Computed values

URhGa$_5$ (P4/mmm, No. 123)
functional: r²SCAN
unit cell volume: 123.5 Å³
number of formula units Z: 1

NaCNS (Pnma, No. 62)
functional: r²SCAN
unit cell volume (16 atoms): 300.8 Å³

Co4PdS5 (I-4)
functional: r²SCAN
unit cell volume: 353.2 Å³
number of atoms in the cell: 20

Fr2MoF6 (I4/mmm)
functional: r2SCAN+U
unit cell volume: 403.9 Å³
number of formula units Z: 2

anti-K2NiF4-type K$_4$OBr$_2$
functional: PET-MAD-S 1.6 (machine-learned potential)
unit cell volume: 440.3 Å³
number of formula units Z: 2

Ir$_3$Rh$_2$ (I4/mmm, No. 139)
functional: PET-OMat-S (machine-learned potential)
unit cell volume (Z = 2): 143.1 Å³

Ca$_3$MgTe$_4$ (P4/mmm, No. 123)
functional: r2SCAN+rVV10
unit cell volume (8 atoms): 244.7 Å³
volume per atom: 30.59 Å³

MgPb2SSe2 (P-3m1)
functional: DFT-LDA
unit cell volume (6 atoms): 147.8 Å³